Calculations on barium in I4/mmm with PET-OMat-S (machine-learned potential) yield a unit cell volume (2 atoms) of 128.4 Å³.
Calculations on Zr2IrPd3Si4 in P-4m2 with SG4 yield a cell volume (Z = 1) of 155.9 Å³.
With PET-OMat-S (machine-learned potential), we obtain for Pt2Ni3Cu in P2/m a volume of the unit cell of 76.23 Å³ and a number of atoms in the cell of 6.
Calculations on CdHgTe2 in R3m with DFT (PBEsol) yield a unit cell volume (hexagonal axes) of 824.3 Å³ and a number of formula units Z of 6.
Calculations on SrCoRuGe2 in I-4m2 with r2SCAN+rVV10 yield a volume of the unit cell (Z = 2) of 181.2 Å³.
With DFT (PBE), we obtain for Rb2MnSe2 in Ibam a volume of the conventional unit cell (20 atoms) of 685.7 Å³.
Calculations on Li4Au3Cu3Ge2 in Cm with DFT (PBE) yield a cell volume V (Z = 2) of 402.8 Å³.
With MACE-MPA-0 (machine-learned potential), we obtain for ordered Hf0.5Zr0.5SnS4 in C2/m a volume of the conventional unit cell of 578.5 Å³ and a number of atoms in the cell of 24.